compound; space group; case; functional; result
LiCoF4; P21/c; -; r2SCAN+U; net magnetic moment μ 0.00 μB per atom
ordered CsPbBr0.5Cl2.5; Amm2; -; r2SCAN+rVV10; "mh* along a 0.26 m₀; mh* along b 0.26 m₀; hole effective mass along the c axis 0.35 m₀"
Na3VO4·3H2O; R3; -; DFT (r2SCAN); bulk modulus K 47 GPa
BaCa2Si3O9; P-1; interstitial H; r2SCAN with HSE06 band edges; "(+/-) charge transition level above the VBM 4.18 eV; (+/-) charge transition level below the CBM 2.33 eV"
FeRhIrGa; F-43m; -; DFT (r2SCAN); density of electronic states at εF 0.53 per eV per atom
calcium cyanate; R3c; negative charge carriers (e⁻); HSE06 + spin-orbit coupling; "thermopower S with 1e+18 carriers/cm³ at 600 K -770 μV/K; thermopower S with 1e+19 carriers/cm³ at 600 K -572 μV/K; thermopower S with 1e+20 carriers/cm³ at 600 K -373 μV/K; thermopower S with 1e+21 carriers/cm³ at 600 K -169 μV/K"
NbSrSi2O7; C2; -; r2SCAN shifted to the HSE06 gap; "theoretical absorption onset relative to the band gap 0.14 eV; direct absorption edge (α = 10 μm⁻¹) 2.43 eV; direct optical absorption coefficient α at λ = 589 nm 0.00 per μm; ideal solar conversion efficiency of a 0.5 micron thick PV cell without phonon-assisted absorption 7.9 %"
Ba6In2O; P21/c; -; DFT (r2SCAN); "volumetric mass density 4.90 g/cm³; energy above the convex hull of competing phases 23 meV atom⁻¹; cohesive energy 3.11 eV atom⁻¹; total DOS at the Fermi energy 0.78 per eV per atom"
Pbcn FeAl3Si2(100) on Pm-3m RuAl(100), fit 3; -; -; r2SCAN+rVV10; "ideal work of separation 6.17 J/m^2; shortest distance across the interface 2.37 Å; contact potential difference 0.137 eV"
SnZn3Au4Sr2; P-4m2; -; DFT (r2SCAN); "imaginary part of the dielectric constant due to interband transitions at 3 eV 4.8; imaginary part of the dielectric constant due to interband transitions at 5 eV 5.1"
ThCuCsTe3; Cmcm; -; r2SCAN+rVV10; net magnetic moment μ 0.00 μB per atom
Hf2ZrGe; Cmcm; -; DFT (r2SCAN); "width of the hyperbolic region 0.00 eV; interband ε2 averaged over 800–2500 nm 26"